La₅Sn₃Se (P6₃/mcm, No. 193)
functional: DFT (r2SCAN)
resistivity times mean free path along worst axis: 88.5 ×10⁻¹⁶ Ω m²
spin polarisation of current: 84 %

Pt₁₂Sn₃Bi (P4/mmm, No. 123)
functional: DFT (r2SCAN)
resistivity times mean free path along worst axis: 59.8 ×10⁻¹⁶ Ω m²

LiRhGa₅ (P4/mmm, No. 123)
functional: DFT (r2SCAN)
resistivity times mean free path along worst axis: 13.5 ×10⁻¹⁶ Ω m²

CoPd2Al8 (C2/m)
functional: DFT (r2SCAN)
resistivity times mean free path along worst axis: 21.9 ×10⁻¹⁶ Ω m²

CrRuZn (I4mm, No. 107)
functional: DFT (r2SCAN)
resistivity times mean free path along worst axis: 177 ×10⁻¹⁶ Ω m²

Mg₂Pd₃Zn₃ (Pmmm, No. 47)
functional: DFT (r2SCAN)
resistivity times mean free path along worst axis: 10.7 ×10⁻¹⁶ Ω m²

ScAu₂Al₄ (Pnma, No. 62)
functional: DFT (r2SCAN)
resistivity times mean free path along worst axis: 67.6 ×10⁻¹⁶ Ω m²

Ta₄Au₂CN (P3̄m1, No. 164)
functional: DFT (r2SCAN)
resistivity times mean free path along worst axis: 22.1 ×10⁻¹⁶ Ω m²

ScPt₂Zn (I4/mmm, No. 139)
functional: DFT (r2SCAN)
resistivity times mean free path along worst axis: 30.5 ×10⁻¹⁶ Ω m²

La₂PtAuZn₄ (Amm2, No. 38)
functional: DFT (r2SCAN)
resistivity times mean free path along worst axis: 22.5 ×10⁻¹⁶ Ω m²

La6PdCu (I4/mmm)
functional: DFT (r2SCAN)
resistivity times mean free path along worst axis: 61.3 ×10⁻¹⁶ Ω m²

Hf₄FeGa₃ (Pmm2, No. 25)
functional: DFT (r2SCAN)
resistivity times mean free path along worst axis: 46.3 ×10⁻¹⁶ Ω m²